DFT results

Q: What does r²SCAN+rVV10 give for Rb$_{3}$SeS$_{2}$ (space group P31m, No. 157)?
A: The unit cell volume is 422.4 Å³ and the number of formula units Z is 2.

Task: estimate the PBEsol result for In2GaAlAs4 (space group P3m1).
Answer: unit cell volume 203.8 Å³ and number of atoms in the cell 8

Q: What does PET-MAD-S 1.6 (machine-learned potential) give for InGaAl2N4 (space group P-42m)?
A: The cell volume V is 94.63 Å³ and the number of formula units Z is 1.

Q: What does r2SCAN give for YAl3C3 (space group P63/mmc)?
A: The unit-cell volume is 174.7 Å³, the number of formula units Z is 2 and the volume per atom is 12.48 Å³.

Q: What does HSE06 give for Sr4CaO5 (space group I4/m)?
A: The cell volume (20 atoms) is 329.4 Å³.

Q: What does r2SCAN give for V$_{2}$Ti$_{3}$P$_{3}$ (space group P6$_{3}$/mcm, No. 193)?
A: The cell volume (16 atoms) is 216.3 Å³ and the volume per atom is 13.52 Å³.

Q: What does PET-MAD-S 1.6 (machine-learned potential) give for hexagonal dicobalt germanide (space group P6$_{3}$/mmc, No. 194)?
A: The cell volume V is 66.83 Å³, the number of atoms in the cell is 6 and the volume per atom is 11.14 Å³.

Q: What does r2SCAN give for PtRu (space group R-3m, No. 166)?
A: The volume of the unit cell (hexagonal axes, 12 atoms) is 173.3 Å³ and the volume per atom is 14.44 Å³.